AuRhS<sub>3</sub>Sn (Cmcm), absolute temperature 300 K
functional: r2SCAN meta-GGA
median mean free path (MFP) of heat-conducting phonons: 7.6 nm
median group speed of heat-conducting phonon modes: 1.9 km s⁻¹
median phonon scattering time for heat-carrying modes: 4.4 ps

Bi<sub>3</sub>S<sub>6</sub>Sc (P2<sub>1</sub>/m), absolute temperature 300 K
functional: r²SCAN+rVV10
median mean free path (MFP) of heat-conducting phonons: 4.5 nm
median group speed of heat-conducting phonon modes: 1.5 km s⁻¹
median phonon scattering time for heat-carrying modes: 3.3 ps

O<sub>2</sub>SSeSr<sub>2</sub>Zn<sub>2</sub> (P3m1), absolute temperature 300 K
functional: r2SCAN meta-GGA
median mean free path (MFP) of heat-conducting phonons: 22 nm
median group speed of heat-conducting phonon modes: 2.3 km s⁻¹
median phonon scattering time for heat-carrying modes: 8.9 ps

HgMgTe<sub>2</sub> (P-4m2), absolute temperature 300 K
functional: r²SCAN+rVV10
median mean free path (MFP) of heat-conducting phonons: 11 nm
median group speed of heat-conducting phonon modes: 1.5 km s⁻¹
median phonon scattering time for heat-carrying modes: 8.7 ps